Computed values

- szomolnokite (FeSO4·H2O) [C2/c]: HSEsol spin moment of Fe 3.46 μB
- PrFe4P12 [Im-3]: vdW-DF2 (remark: 4f moments left out) spin moment of Fe 0.00 μB